Compound	Space group	Method	Result	experimental value
Se	C2221	r2SCAN+rVV10 shifted to the HSE06 gap	n(0) 2.84; high-frequency dielectric constant 8.08; RI at 589 nm 3.45; long-wavelength Δn 0.382; birefringence value (Δn) at λ = 589 nm 0.698; threshold energy for direct absorption of 1 per micrometer 2.27 eV	Se (amorphous): refractive index = 2.45 (at about 1-5 um), electronic permittivity = 6.6 (298 K); Se (trigonal, P3121): size of the birefringence = 1.04
YBr2Cl	C2/m	r2SCAN+rVV10 shifted to the HSE06 gap	n(0) 1.81; high-frequency dielectric constant 3.27; RI at 589 nm 1.85; long-wavelength Δn 0.049; birefringence value (Δn) at λ = 589 nm 0.055; Abbe number V_d 30	-
Cs4Ti3S14	C2/c	r2SCAN+rVV10 shifted to the HSE06 gap	n(0) 2.35; high-frequency dielectric constant 5.50; RI at 589 nm 2.61; long-wavelength Δn 0.219; birefringence value (Δn) at λ = 589 nm 0.491; threshold energy for direct absorption of 1 per micrometer 2.28 eV	-
Li2PbSnCl6	R3	r2SCAN+rVV10 shifted to the HSE06 gap	n(0) 2.00; high-frequency dielectric constant 4.00; RI at 589 nm 2.06; long-wavelength Δn 0.024; birefringence value (Δn) at λ = 589 nm 0.029; Abbe number V_d 21	-
C10H10N2O4	P21/c	r2SCAN+rVV10 shifted to the HSE06 gap	n(0) 1.69; high-frequency dielectric constant 2.86; RI at 589 nm 1.74; long-wavelength Δn 0.283; birefringence value (Δn) at λ = 589 nm 0.346; Abbe number V_d 19	-
NaAgSiF6	P312	r2SCAN shifted to the HSE06 gap	n(0) 1.41; high-frequency dielectric constant 1.99; RI at 589 nm 1.42; long-wavelength Δn 0.010; birefringence value (Δn) at λ = 589 nm 0.010; Abbe number V_d 91	-
BiAlO3	P4mm	r2SCAN shifted to the HSE06 gap	n(0) 2.25; high-frequency dielectric constant 5.08; RI at 589 nm 2.33; long-wavelength Δn 0.168; birefringence value (Δn) at λ = 589 nm 0.202; Abbe number V_d 21	-
LiCuGa2S4	I-4	r2SCAN shifted to the HSE06 gap	n(0) 2.35; high-frequency dielectric constant 5.53; RI at 589 nm 2.48; long-wavelength Δn 0.021; birefringence value (Δn) at λ = 589 nm 0.028; Abbe number V_d 13	-
Sr6Sb3As	P21/c	r2SCAN+rVV10 shifted to the HSE06 gap	n(0) 2.79; high-frequency dielectric constant 7.76; RI at 589 nm 3.70; long-wavelength Δn 0.066; birefringence value (Δn) at λ = 589 nm 0.387; threshold energy for direct absorption of 1 per micrometer 1.56 eV	-
Sc2UO6	P42/mnm	r2SCAN shifted to the HSE06 gap	n(0) 2.10; high-frequency dielectric constant 4.43; RI at 589 nm 2.16; long-wavelength Δn 0.123; birefringence value (Δn) at λ = 589 nm 0.129; Abbe number V_d 27	-
TiSnCl6	C2/m	r2SCAN+rVV10 shifted to the HSE06 gap	n(0) 2.41; high-frequency dielectric constant 5.83; long-wavelength Δn 0.708; birefringence value (Δn) at λ = 589 nm 1.115; threshold energy for direct absorption of 1 per micrometer 1.74 eV	-
Ca3BiP	P21/m	r2SCAN+rVV10 shifted to the HSE06 gap	n(0) 2.98; high-frequency dielectric constant 8.87; RI at 589 nm 3.70; long-wavelength Δn 0.103; birefringence value (Δn) at λ = 589 nm 0.839; threshold energy for direct absorption of 1 per micrometer 1.24 eV	-
Rb2YBiTe4	P2/m	r2SCAN+rVV10 shifted to the HSE06 gap	n(0) 2.83; high-frequency dielectric constant 8.03; RI at 589 nm 3.41; long-wavelength Δn 0.292; birefringence value (Δn) at λ = 589 nm 0.682; threshold energy for direct absorption of 1 per micrometer 2.29 eV	-
CaCr3(P2O7)2	P21/c	r2SCAN+U shifted to the HSE06 gap	n(0) 1.68; high-frequency dielectric constant 2.83; RI at 589 nm 1.70; long-wavelength Δn 0.010; birefringence value (Δn) at λ = 589 nm 0.009; Abbe number V_d 57	-
Tm6WO12	R-3	r2SCAN shifted to the HSE06 gap	n(0) 2.01; high-frequency dielectric constant 4.05; RI at 589 nm 2.06; long-wavelength Δn 0.039; birefringence value (Δn) at λ = 589 nm 0.041; Abbe number V_d 32	-
PbFeO4	P2/c	r2SCAN+U shifted to the HSE06 gap	n(0) 2.95; high-frequency dielectric constant 8.70; RI at 589 nm 3.45; long-wavelength Δn 0.416; birefringence value (Δn) at λ = 589 nm 1.530; threshold energy for direct absorption of 1 per micrometer 1.50 eV	-